Mg2Li2P3O9N (P213); r²SCAN; formation energy relative to the convex hull: 1 meV per atom; cohesive energy (E_coh): 5.29 eV/atom; mass density: 2.76 g/cm³
AlHf gate on amorphous SiO2; r²SCAN with HSE06 band edges (remark: a learned potential made the glass; doubtful); Schottky barrier Φ_p: 5.30 eV
CsCuIBr6 (P1); r²SCAN+rVV10; hole eff. mass (2° from ab-plane normal): 3.1 m_e; hole mass along an axis tilted 12° from [110]: 15 m_e; hole mass along an axis tilted 18° from [1−10]: 18 m_e
Ba2LaInS5 (Cmc21); r²SCAN+rVV10 and r²SCAN (remark: signs depend on the cell's orientation); piezoelectric constant d15: 1.5 pC/N; piezoelectric constant d24: 15.8 pC/N; piezoelectric constant d31: -2.4 pC/N; piezoelectric constant d32: 19.8 pC/N; piezoelectric constant d33: -9.4 pC/N
AgNiSrGe (P4/nmm); r²SCAN; (ρλ)_max (worst transport axis): 22.6 ×10⁻¹⁶ Ω m²
Zn2Al3CrO8 (R-3m), neutral O vacancy, O-rich; r²SCAN; E_f: 5.84 eV
Al3PtSr2 (P63/mmc); r²SCAN; (ρλ)_max (worst transport axis): 46.2 ×10⁻¹⁶ Ω m²
Tl3Pr3HfS8 (R-3m); r²SCAN+rVV10; nearest-neighbour bond length d(Hf–S): 2.59 angstrom; nearest-neighbour bond length d(Pr–S): 2.83 angstrom; nearest-neighbour bond length d(Tl–S): 3.20 angstrom
AlIn2P3 (P-3m1), (0001) in-plane biaxial strain of -3%, no out-of-plane cell relaxation; PBEsol; intrinsic resistivity at 300 K: 31.3 μΩ cm
Sc2CuSbO6 (R3); r²SCAN; formation energy relative to the convex hull: 103 meV per atom; cohesive energy (E_coh): 5.63 eV/atom; mass density: 5.15 g/cm³; formation enthalpy with spin-orbit coupling: -2.472 eV/atom
TaMnO4 (P2/c); r²SCAN+U shifted to the HSE06 gap; calculated absorption threshold measured from the band-gap energy: 0.02 eV; threshold energy for direct absorption of 10 per micrometer: 2.63 eV; 589 nm absorption coefficient due to k-conserving transitions: 0.00 per μm; ideal solar cell efficiency η (thickness L = 0.5 μm, direct absorption): 16.4 %
Al2NiSc3C (Fd-3m); r²SCAN; mean portion of the total spin magnetic moment assigned to each C atom: 0.01 μ_B
Na3CrO4 (P21); r²SCAN+U; magnetization: 0.10 T
HfRh2Si (Fm-3m); r²SCAN; atomic volume: 14.9 Å^3/atom
Cu6Zn8Al (R-3); r²SCAN; volume-specific absorption cross-section σ_abs/V of a small sphere in H₂O (400–700 nm): 21 μm²/μm³; volume-specific absorption cross-section σ_abs/V of a small sphere in H₂O (700–1350 nm): 3.7 μm²/μm³
Fe3Cm(BO3)4 (R32); HSE06; calculated energy gap: 3.74 eV
HgIrGd2 (P4/mmm); r²SCAN+rVV10; mass density: 12.83 g/cm³; E_compound − E_competing phases: 5 meV per atom; cohesive energy (E_coh): 4.88 eV/atom; DOS at E_F: 0.65 per eV per atom
SnTi2LaC (P4/mmm); HSE06; formation energy: -0.40 eV/atom
Mg2BrI3 (Pm), +1.5% strain applied along the [010] axis; DD-r²SCANH; calculated energy gap: 5.77 eV
AlCoLa4 (F-43m); r²SCAN; mean Bader atomic volume of lanthanum: 28.6 Å³; mean Bader atomic volume of cobalt: 24.1 Å³; mean Bader atomic volume of aluminum: 29.2 Å³
BaS3 (barium trisulfide) (P-421m), Br on the S site (Br(S)), crystallographic site 4e, x/a = 0.18, y/b = 0.68, z/c = 0.48; r²SCAN+rVV10 with HSE06 band edges; emission linewidth at 300 K for electron capture by the 0 charge state: 0.39 eV
karrooite (magnesium dititanate) (Cmcm); AMSET without the carriers' screening of phonons (r²SCAN's bands fitted to HSE06's, with spin-orbit coupling); AMSET-calculated hole mobility μ_h at 300 K: 34 cm2/V·s; AMSET-calculated p-type power factor maximized over carrier concentration at 300 K: 12.5 μW/(cm K²); S (AMSET, p = 10¹⁹ cm⁻³, T = 300 K): 356 μV/K; peak p-type ZT at 300 K with an assumed lattice thermal conductivity: 0.25; hole drift mobility along the second-best axis at T = 300 K from AMSET: 10 cm2/V·s; polar optical phonon scattering rate of holes in the pure crystal at 300 K: 36.3 per ps
kermesite (antimony oxysulfide), Te on the Sb site (Te(Sb)), Wyckoff position 2i (0.04, 0.67, 0.13), at the chemical potential limit that most favours the defect; r²SCAN+rVV10 with HSE06 band edges (remark: further charges may be stable); defect formation energy at mid-gap: 0.63 eV
Ta7Nb2Rh2 (P-1); r²SCAN; N(E_F) with SOC: 0.75 per eV per atom; cohesive energy with SOC: 7.09 eV/atom